Simulation summary

BeLiSb (#216), (111) surface plane by r2SCAN+rVV10 => surface energy γ 0.8 J m-2
AlRu2Ce2 (#64), (110) surface plane, 10.1 Å film by HSEsol (remark: doubtful: it includes the strain energy of another functional's geometry) => surface energy γ 1.1 J m-2
IrRuSr2O6 (#148), (10-11) surface plane, top layer half a plane of Ru, then O by DFT (r2SCAN) => surface energy γ 1.5 J m-2
Pt6B (#15), (010) surface plane, top layer half a plane of Pt, then 2 Pt by DFT (r2SCAN) => surface energy γ 1.8 J m-2
Sc6Te2Se (#12), (010) surface plane, 7.6 Å film by r2SCAN+SOC (remark: doubtful: it includes the strain energy of another functional's geometry) => surface energy γ 1.2 J m-2
AlTl2Ca7O2 (#65), (010) surface plane by r2SCAN+rVV10 => surface energy γ 0.8 J m-2
Ba2GeP2 (P21/c), (010) surface, ending in Ge over 2 P by r2SCAN+rVV10 => surface energy γ 0.8 J m-2
Pd14Co2S7 (#42), (111) surface plane by DFT (r2SCAN) => surface energy γ 1.1 J m-2
T2-Al2MgC2, (10-12) surface plane by DFT (r2SCAN) => surface energy γ 1.8 J m-2
SrNi2P2O8 (#2), (-111) surface plane by r2SCAN+U => surface energy γ 0.7 J m-2
RhPS (#198), (110) surface plane by r2SCAN+rVV10 => surface energy γ 2.1 J m-2
HfCoSi (Pnma), (100) surface, ending in half a plane of Hf over Co by DFT (r2SCAN) => surface energy γ 2.5 J m-2